formula, space group, method, result
Lu2O3, R-3, PET-OMAD-S+D3(BJ) (machine-learned potential), volume of the unit cell (hexagonal axes) 421.6 Å³; number of atoms in the cell 30
rhombohedral F2Lu2OSe, No. 166, PET-OMat-S (machine-learned potential), cell volume (hexagonal axes) 532.7 Å³; number of formula units Z 6